r²SCAN run on monoclinic Al8 Ga1 N10 Sc1 (space group C2/m, #12) (remark: doubtful) finished: average electron effective mass = 0.75 m_0
r2SCAN+rVV10 run on amorphous Sn66Ga34 oxide (remark: a learned potential made the glass) finished: density (d) = 6.138 g/cm3, modulus of elasticity = 123.754 GPa, average cation coordination number = 5.455, average distance between bonded atoms = 2.019 angstrom, formation energy E_f = -1.809 eV/atom
r2SCAN+U run on triclinic Cu9 H2 O20 P4 (space group P-1, #2) finished: calculated smallest direct gap = 1.99 eV
r²SCAN run on Mg2Ni4ZnGe3 (space group P-4m2) finished: G-modulus = 20.8 GPa, modulus of elasticity = 59.0 GPa, Poisson's ratio σ = 0.42, theoretical density = 6.45 g/cm3, hydrostatic bulk modulus = 112 GPa, universal elastic anisotropy (AU) = 2.4
r²SCAN run on trigonal Ba3 Np1 O9 Zr2 (space group P-3m1, #164) finished: magnitude of the Np spin magnetic moment with spin-orbit coupling = 2.42 μ_B
r2SCAN+rVV10 run on neodymium disulfide (100) covered by silver (100) finished: minimum interfacial distance = 2.71 angstrom, interfacial dipole energy = -0.456 eV
r²SCAN run on tetragonal Al1 Ga4 Ni1 (space group I4/mcm, #140) finished: calculated bandgap = 0.0 eV
r²SCAN run on cubic ordered Ga0.75Al0.25P (space group P-43m, #215), (110)-oriented surface, top layer GaAlP2, then Ga2P2, from the bulk band edges finished: surface ionization energy = 5.6 eV
PET-OMAD-S (machine-learned potential) run on MgZr3N (space group Pmmm), -3.6% biaxial strain in the (100) plane, other dimensions held finished: wavenumber of the lowest-lying optical phonon at the Brillouin zone centre (negative if imaginary) = 145.9 1/cm
r²SCAN run on tetragonal Fe1 Hf1 In5 (space group P4/mmm, #123) finished: minimum iron–indium bond distance d_min = 2.70 angstrom, nearest-neighbour spacing d(In–In) = 2.99 angstrom, minimum hafnium–indium bond distance d_min = 3.14 angstrom
r2SCAN+rVV10 run on β-Y, (100)-oriented surface finished: vacuum work function = 2.9 eV; vs observed: Y (P63/mmc): work function = 3.07 eV (thermal work function)
r²SCAN run on monoclinic F4 Fr2 O2 Ru1 (space group C2/m, #12) finished: convex hull distance ΔE_hull = 0.0 meV per atom, theoretical density = 6.11 g/cm3, energy of formation including the spin-orbit interaction = -2.132 eV/atom
HSE06 run on orthorhombic ordered Sn0.5Ge0.5Se (space group Pmn2_1, #31) finished: calculated smallest direct gap = 1.40 eV, calculated band gap with SOC = 0.91 eV, calculated lowest direct energy gap with spin–orbit effects = 1.38 eV
rSCAN run on rhombohedral Cl2 I1 Rb1 (space group R-3m, #166) finished: calculated bandgap = 2.5 eV
r²SCAN run on hexagonal Nd1 Pd1 Tl1 (space group P-62m, #189) finished: volume-specific absorption cross-section σ_abs/V of a small sphere in H₂O (400–700 nm) = 14 μm²/μm³, volume-specific absorption cross-section σ_abs/V of a small sphere in H₂O (700–1350 nm) = 5.8 μm²/μm³
r²SCAN run on orthorhombic Nb3 Sc2 Si4 (space group Pnma, #62) finished: per-atom electron population of the occupied Sc(3d) states = 1.9, EF-referenced center of mass of the occupied Sc 3d partial DOS = -1.85 eV, per-atom electron population of the occupied Nb(4d) states = 4.5, EF-referenced center of mass of the occupied Nb 4d partial DOS = -2.24 eV, per-atom electron population of the occupied Si(3p) states = 2.9, EF-referenced center of mass of the occupied Si 3p partial DOS = -3.12 eV